With r²SCAN+rVV10, we obtain for BiInMg [F-43m] a real relative permittivity (n² − k²) at 633 nm of -24 and an imaginary part of the relative permittivity at 633 nm of 18.

With r²SCAN, we obtain for InZn2Ca2 [Immm] a real relative permittivity (n² − k²) at 633 nm of -15 and an imaginary part of the relative permittivity at 633 nm of 14.

Calculations on ScMgPt2 [Fm-3m] with r²SCAN yield a real relative permittivity (n² − k²) at 633 nm of -11 and an imaginary part of the relative permittivity at 633 nm of 4.7.

With r²SCAN, we obtain for Sc8Ge3PSe4 [R-3m] a real relative permittivity (n² − k²) at 633 nm of 5.6 and an imaginary part of the relative permittivity at 633 nm of 15.